According to r²SCAN, MnPtZnGa (I$\bar{4}$m2) has a product of resistivity and electron mean free path along the least favourable axis of 27.3 ×10⁻¹⁶ Ω m².
At the LDA level, GeTiO$_{3}$ (R$\bar{3}$) shows a calculated direct band gap of 1.491 eV.
At the PET-MAD-S 1.6 (machine-learned potential) level, ordered Hf$_{0.5}$Zr$_{0.5}$MoSi (I4mm) shows a Voigt–Reuss–Hill shear modulus of 63.51 GPa, a polycrystalline Young's modulus (Hill) of 168.7 GPa, a C$_{11}$ of 213.0 GPa, a C$_{12}$ of 193.1 GPa, a C$_{13}$ of 80.34 GPa and a C$_{33}$ of 342.1 GPa.
At the r2SCAN + spin-orbit coupling level, La2CoNi3P4 (P-4m2) shows an orbital contribution to the Co magnetic moment with spins oriented along the c axis of 0.060 μB and a cobalt orbital moment m$_{orb}$ for S ∥ a of 0.046 μB.
At the r2SCAN+rVV10 level, RbKTcBr$_{6}$ (P$\bar{3}$1c) shows a m$_{n}$* parallel to the (001) plane of 18 m_e and an effective electron mass in the c direction of 17 m_e.
According to r²SCAN, LaY$_{2}$InN (P4/mmm) has a lanthanum 5d occupation number per atom of 2.1, an E$_{F}$-referenced center of mass of the occupied La 5d partial DOS of -2.17 eV, a lanthanum 4f occupation number per atom of 0.2, an E$_{F}$-referenced center of mass of the occupied La 4f partial DOS of -2.33 eV, an yttrium 4d occupation number per atom of 1.8 and an E$_{F}$-referenced center of mass of the occupied Y 4d partial DOS of -2.08 eV.
At the WC level, MgY2Ag (P4/mmm) shows an electronic DOS in a window of about ±0.2 eV centered on the Fermi energy of 1.093 states/eV per atom and a mean Fermi speed of 2.424 10⁵ m/s.
According to HSE, HfNi5 (Cmmm) (+3% biaxial strain in the (100) plane) has a minimum optical phonon frequency ω$_{min}$ at the Γ point (imaginary modes negative) of 117.4 cm^-1.